DFT results

DFT (r2SCAN) predicts that SrCeNi2Ge4 (space group Amm2, #38) has a mean Bader charge (Sr) of 1.35 e, a mean Bader charge (Ce) of 1.51 e, a mean Bader charge (Ni) of -0.45 e and a mean Bader charge (Ge) of -0.49 e.
DFT (r2SCAN) predicts that Rb5SbO5 (space group C2, #5) has a bulk modulus of 29 GPa.
r2SCAN+U+rVV10 gives FeAlBr6 (space group Cm, #8) a distance to the next valence band of its spin of 0.00 eV.
HSE03 predicts that a neutral nickel-site vacancy (V_Ni) (next to 6 Al and 4 Ni) in CaNi5Al7 (space group Imm2, #44) (26-atom host supercell) has a density of states within about 0.4 eV of the Fermi level of 0.370 states/eV per atom.
r2SCAN+rVV10 with HSE06 band edges gives a nitrogen-for-tellurium substitution (N_Te) in CuGaTeSe (space group Cc, #9) (in the growth regime where the defect forms most readily) a formation energy with Fermi level at valence band top (charge 0) of 2.65 eV and a formation energy with Fermi level at valence band top (charge -1) of 2.69 eV.
DFT (PBEsol) gives HfZrAsN (space group R3m, #160) a density of states within about 0.4 eV of the Fermi level of 0.130 states/eV per atom and a highest zone-centre vibration of the computed cell of 495.2 cm⁻¹.
hybrid DFT (HSE06) predicts that a germanium self-interstitial (Ge_i) in GeTa2O6 (space group Cc, #9) has a transition level above valence band (+4/+2) of 1.50 eV and a transition level below conduction band (+4/+2) of 1.80 eV.
hybrid DFT (HSE06) predicts that YNbFe4 (space group F-43m, #216) has a theoretical band gap of 0.00 eV.